Calculations on Ag4Mg8Ba in I4/mmm, tetragonal with r²SCAN yield a volume of the conventional unit cell of 574.9 Å³ and a number of formula units Z of 2. With r²SCAN, we obtain for In2Zr2Sc4ON in I4/mmm, tetragonal a unit-cell volume of 355.2 Å³ and a number of atoms in the cell of 20. With PBE+D3(BJ), we obtain for Zr2S3Se in P3m1, trigonal a unit-cell volume of 136.0 Å³ and a number of formula units Z of 1. With r²SCAN, we obtain for Sn2Ti4C3 in P-3m1, trigonal a volume of the unit cell of 123.6 Å³, a number of atoms in the cell of 9 and a volume per atom of 13.73 Å³. With PET-MAD-S 1.6 (machine-learned potential), we obtain for CdZn3S3Se in Cm a volume of the unit cell (16 atoms) of 348.1 Å³. With SevenNet-0+D3(BJ) (machine-learned potential), we obtain for HgCs2F4 in I4/mmm, tetragonal a unit cell volume (14 atoms) of 320.5 Å³. Calculations on Sn3C2Ge in P6_3mc, hexagonal with PET-OMAD-S (machine-learned potential) yield a volume of the unit cell of 233.0 Å³ and a number of formula units Z of 2. With r²SCAN, we obtain for TcWSiP in Pmm2, orthorhombic a unit cell volume (4 atoms) of 57.20 Å³ and a volume per atom of 14.30 Å³.